Calculated properties

r2SCAN meta-GGA run on anti-CdI2-type Ti2O [P-3m1], dilute Se solute (remark: it replaces Ti; with a chemical potential of -0.33 eV for the replaced atom) finished: ΔH_sol (elemental solute reference) = 0.29 eV
r²SCAN+rVV10 run on AsIn4Sb3 [P-43m], dilute Ru dopant (remark: it replaces In; with a chemical potential of -0.4 eV for the replaced atom) finished: ΔH_sol (elemental solute reference) = 1.72 eV